First-principles data

Task: estimate the r2SCAN with HSE06 band edges result for the O_Bi defect in Hf₃Ni₄Bi₄ intermetallic [I4̄2m, No. 121] (site 4c at 0 0.5 0, in the growth that favours it most) (remark: further charges may be stable).
Answer: formation energy in the +1 charge state with the Fermi level at the valence band maximum 5.43 eV, formation energy in the 0 charge state with the Fermi level at the valence band maximum 5.39 eV, formation energy in the -1 charge state with the Fermi level at the valence band maximum 5.78 eV, formation energy in the -2 charge state with the Fermi level at the valence band maximum 6.53 eV and formation energy in the -3 charge state with the Fermi level at the valence band maximum 7.48 eV

Q: What does r2SCAN with HSE06 band edges give for the V_Si defect in spodumene (LiAlSi₂O₆) (in the growth that favours it most) (remark: further charges may be stable)?
A: The formation energy in the +3 charge state with the Fermi level at the valence band maximum is 2.65 eV, the formation energy in the +2 charge state with the Fermi level at the valence band maximum is 3.50 eV, the formation energy in the +1 charge state with the Fermi level at the valence band maximum is 4.87 eV, the formation energy in the 0 charge state with the Fermi level at the valence band maximum is 7.02 eV and the formation energy in the -1 charge state with the Fermi level at the valence band maximum is 9.70 eV.